DFT results

r²SCAN gives the (010) face of HgS2Zn (space group Cm, monoclinic) (top layer HgS2Zn, then HgS2Zn) a surface energy of 0.35 J/m².

r²SCAN gives Bi2CaO6Sn (space group R3, rhombohedral) (P = 6 GPa) a lowest optical phonon at the zone centre (negative if imaginary) of 79.74 cm⁻¹, a mean electronic relative permittivity of 5.235, a long-wavelength refractive index (mean over directions) of 2.288 and a birefringence (extraordinary less ordinary index) of -0.073.

r²SCAN gives V2CrGa (space group P4/mmm) a net magnetic moment of 0.00 μB per atom.

r2SCAN+SOC predicts that AuIn2 (space group I4/mcm) has a density of states within about 0.4 eV of the Fermi level of 0.343 states/eV per atom.

r²SCAN gives CaCuZn2 (space group Cmcm, orthorhombic) a width of hyperbolic range of 0.00 eV and a mean interband ε2 from 800 to 2500 nm of 37.

r²SCAN gives Sm5Tl3 (space group I4/mcm, tetragonal) a net moment without 4f moments of 1.09 μB per formula unit, a magnetisation without 4f moments of 0.053 T and a spin polarisation at Fermi level percent without 4f moments of 49.

r2SCAN+rVV10 and r2SCAN gives AsOF3 (space group P1) (remark: signs depend on the cell's orientation) a piezoelectric stress coefficient (e31) of 0.19 C/m², a piezoelectric stress coefficient (e32) of -0.05 C/m², a piezoelectric stress coefficient (e33) of 0.22 C/m², a piezoelectric stress coefficient (e34) of 0.01 C/m², a piezoelectric stress coefficient (e35) of -0.02 C/m² and a piezoelectric stress coefficient (e36) of 0.02 C/m².

r²SCAN predicts that CCa2 (space group P4/mmm, tetragonal) has a mean Bader basin volume (Ca) of 25.6 Å³ and a mean Bader basin volume (C) of 20.5 Å³.

r²SCAN gives Mg2PdAgAu4 (space group P4/mmm) a volume of 16.9 Å³ per atom.

r2SCAN+rVV10 gives LiTlTeSe3 (space group Cmcm) a field gradient Vzz (Te) of -6.44 ×10²¹ V/m² and a field gradient's asymmetry (Te) of 0.51.

r²SCAN gives Ge3W5 (space group I4/mcm, tetragonal) (ε_biax = -3% in the (001) plane) a strain normal to the (001) plane of 3.511 %.

r²SCAN gives AgCaCu3Ni (space group Cm, monoclinic) a bulk modulus of 109 GPa.